PBEsol+DMFT run on HfNi2As2 (P-3m1), (11-20) surface, 7.9 Å film finished: electronic heat capacity coefficient γ = 9.475 mJ/(mol K²)
PBEsol+DMFT run on CoTe (P4/nmm) finished: electronic heat capacity coefficient γ = 8.666 mJ/(mol K²)
DFT (r2SCAN) run on YMg₆Al (Amm2) finished: energy above hull = 107 meV/atom, cohesive energy = 2.28 eV/atom, states at Fermi level = 0.53 per eV per atom, unenhanced Sommerfeld coefficient = 10.00 mJ/(mol K²), density = 2.36 g/cm³
r2SCAN+U run on AgNiAuO₄ (Imma) finished: vibrational entropy (50 K) = 17.5 J/(mol K), vibrational entropy (100 K) = 49.0 J/(mol K), vibrational entropy (200 K) = 111.3 J/(mol K), vibrational entropy (298 K) = 163.1 J/(mol K), vibrational entropy (600 K) = 271.6 J/(mol K), vibrational entropy (1000 K) = 357.7 J/(mol K)
DFT (r2SCAN) run on Sr₂Ni₃GaGe₄ (P-4m2) finished: energy above hull = 47 meV/atom, cohesive energy = 4.07 eV/atom, states at Fermi level = 0.42 per eV per atom, unenhanced Sommerfeld coefficient = 9.9 mJ/(mol K²), density = 6.62 g/cm³
PBEsol+DMFT run on Hf₅Mn₄Cu (P4/mmm), uniaxially strained by +2.4% along [110] finished: electronic heat capacity coefficient γ = 41.90 mJ/(mol K²)
DFT (r2SCAN) run on Nb3AlN (Cmcm) finished: energy above hull = 49 meV/atom, cohesive energy = 6.30 eV/atom, states at Fermi level = 0.49 per eV per atom, unenhanced Sommerfeld coefficient = 5.75 mJ/(mol K²), density = 7.23 g/cm³
DFT (r2SCAN) run on La₁₁Mg₉Co₄ (Cmmm) finished: energy above hull = 59 meV/atom, cohesive energy = 3.28 eV/atom, states at Fermi level = 0.71 per eV per atom, unenhanced Sommerfeld coefficient = 40.3 mJ/(mol K²), density = 4.83 g/cm³
DFT (r2SCAN) run on TaP₃ (Imm2) finished: energy above hull = 55 meV/atom, cohesive energy = 5.04 eV/atom, states at Fermi level = 0.09 per eV per atom, unenhanced Sommerfeld coefficient = 0.84 mJ/(mol K²), density = 7.11 g/cm³, formation energy with spin-orbit coupling = -0.506 eV/atom
DFT (r2SCAN) run on Ca₃Pt₃Ga₈ (Immm) finished: energy above hull = 58 meV/atom, cohesive energy = 4.01 eV/atom, states at Fermi level = 0.31 per eV per atom, unenhanced Sommerfeld coefficient = 10.1 mJ/(mol K²), density = 8.02 g/cm³, formation energy with spin-orbit coupling = -0.706 eV/atom
r2SCAN+rVV10 run on C-B-H glass (12 at.% B and 9 at.% H, balance C, mass density 2.801 g cm⁻³) (remark: a learned potential made the glass; the glass is under strong stress) finished: vibrational entropy at 300 K = 0.510 k_B per atom, zero-point energy = 177 meV/atom
DFT (r2SCAN) run on NiPdZnGa (F-43m) finished: energy above hull = 80 meV/atom, cohesive energy = 3.68 eV/atom, states at Fermi level = 0.44 per eV per atom, unenhanced Sommerfeld coefficient = 4.12 mJ/(mol K²), density = 9.56 g/cm³
DFT (r2SCAN) run on Ba₂ScSnO₆ (Fm-3m) finished: energy above hull = 24 meV/atom, cohesive energy = 5.63 eV/atom, states at Fermi level = 0.53 per eV per atom, unenhanced Sommerfeld coefficient = 12.6 mJ/(mol K²), density = 6.17 g/cm³, formation energy with spin-orbit coupling = -2.782 eV/atom
r2SCAN+U run on AuCrF6 (R-3) finished: isochoric heat capacity (50 K) = 32.0 J/(mol K), isochoric heat capacity (100 K) = 79.2 J/(mol K), isochoric heat capacity (200 K) = 140.0 J/(mol K), isochoric heat capacity (298 K) = 166.4 J/(mol K), isochoric heat capacity (600 K) = 190.4 J/(mol K), isochoric heat capacity (1000 K) = 196.0 J/(mol K)
DFT (r2SCAN) run on Ta₃Nb₂V (C2/m) finished: energy above hull = 50 meV/atom, cohesive energy = 6.89 eV/atom, states at Fermi level = 1.13 per eV per atom, unenhanced Sommerfeld coefficient = 16.02 mJ/(mol K²), density = 12.36 g/cm³, formation energy with spin-orbit coupling = 0.008 eV/atom
DFT (r2SCAN) run on YAgSi (P-62m) finished: energy above hull = 0.0 meV/atom, cohesive energy = 4.53 eV/atom, states at Fermi level = 0.13 per eV per atom, unenhanced Sommerfeld coefficient = 0.93 mJ/(mol K²), density = 6.22 g/cm³
PBEsol+DMFT run on AgCuO₂ (C2/m) finished: electronic heat capacity coefficient γ = 8.600 mJ/(mol K²)
r2SCAN+rVV10 run on Si–N glass (57 at.% Si and 43 at.% N, mass density 2.510 g cm⁻³) (remark: a learned potential made the glass) finished: vibrational entropy at 300 K = 1.56 k_B per atom, zero-point energy = 93.7 meV/atom
r2SCAN+rVV10, harmonic run on In₅As₃Se₃ (Pmm2) finished: highest phonon by r2SCAN with dispersion forces = 248 cm⁻¹, vibrational entropy at 298 K by r2SCAN with dispersion forces = 440 J/(mol K), frequency of the most imaginary phonon by r2SCAN with dispersion forces (negative, or 0 if there is none) = 0 cm⁻¹, root-mean-square displacement of In along one axis at 0 K by r2SCAN = 0.0429 Å, mean force constant of In by r2SCAN = 135 N/m, root-mean-square displacement of In along one axis at 298 K by r2SCAN with dispersion forces = 0.1226 Å
PBEsol+DMFT run on V₂C (P-31m) finished: electronic heat capacity coefficient γ = 3.771 mJ/(mol K²); vs observed: VC0.5 (alloy, orthorhombic, Pbcn): Sommerfeld coefficient = 2.27 mJ/(mol K²)
r2SCAN+U run on NiMn₂O₆ (P-31m) finished: energy above hull = 139 meV/atom, states at Fermi level = 0.27 per eV per atom, unenhanced Sommerfeld coefficient = 5.67 mJ/(mol K²), density = 5.16 g/cm³
r2SCAN+rVV10 run on SO₃ (P2₁/c) finished: vibrational entropy (50 K) = 8.8 J/(mol K), vibrational entropy (100 K) = 22.0 J/(mol K), vibrational entropy (200 K) = 46.8 J/(mol K), vibrational entropy (298 K) = 68.4 J/(mol K), vibrational entropy (600 K) = 119.6 J/(mol K), vibrational entropy (1000 K) = 164.4 J/(mol K); vs observed: standard entropy = 70.7 J/(mol K) (β, 298 K)
PBEsol+DMFT run on TaVSe4 (P2/m) finished: electronic heat capacity coefficient γ = 25.086 mJ/(mol K²)
r2SCAN+U run on NiPO₄ (Cmcm) finished: energy above hull = 127 meV/atom, states at Fermi level = 0.40 per eV per atom, unenhanced Sommerfeld coefficient = 5.58 mJ/(mol K²), density = 4.04 g/cm³
r2SCAN+rVV10 run on K4BeAs2 (R-3m) finished: isochoric heat capacity (50 K) = 80.5 J/(mol K), isochoric heat capacity (100 K) = 127.4 J/(mol K), isochoric heat capacity (200 K) = 154.0 J/(mol K), isochoric heat capacity (298 K) = 162.4 J/(mol K), isochoric heat capacity (600 K) = 170.8 J/(mol K), isochoric heat capacity (1000 K) = 172.9 J/(mol K)
PBEsol+DMFT run on Pd₅Ni (P4/mmm), (110) face, 3.8 Å thick finished: electronic heat capacity coefficient γ = 39.246 mJ/(mol K²)
r2SCAN+rVV10 run on BaPt₂P (I4₁/amd) finished: energy above hull = 22 meV/atom, cohesive energy = 5.49 eV/atom, states at Fermi level = 0.30 per eV per atom, unenhanced Sommerfeld coefficient = 2.88 mJ/(mol K²), density = 8.97 g/cm³, formation energy with spin-orbit coupling = -0.953 eV/atom
PBEsol+DMFT run on Ca₂SrCuO₄ (Cmmm) finished: electronic heat capacity coefficient γ = 2.184 mJ/(mol K²)
r2SCAN, harmonic, at constant volume run on Ti₂Os₂Ir₂ZnSi (R-3m), element: Zn finished: harmonic heat capacity at 298 K by r2SCAN = 182.4 J/(mol K)
r2SCAN+U+rVV10 run on CuMnO₂F₂ (Cmmm) finished: energy above hull = 111 meV/atom, states at Fermi level = 0.29 per eV per atom, unenhanced Sommerfeld coefficient = 4.08 mJ/(mol K²), density = 4.69 g/cm³
DFT (r2SCAN) run on CsCdZnF₆ (Imma) finished: energy above hull = 22 meV/atom, cohesive energy = 3.34 eV/atom, states at Fermi level = 0.25 per eV per atom, unenhanced Sommerfeld coefficient = 5.31 mJ/(mol K²), density = 4.63 g/cm³
DFT (r2SCAN) run on amorphous Zr67W33 (remark: a learned potential made the glass; some cells are partly ordered) finished: states at Fermi level = 1 per eV per atom, bare Sommerfeld coefficient = 2.9 ×10⁻⁴ k_B/K per atom